Simulation summary

Formula; Space group; Theory; Cell volume V (Z = 2) [Å³]
(HCl)(HI); Cm; r²SCAN+rVV10; 191.0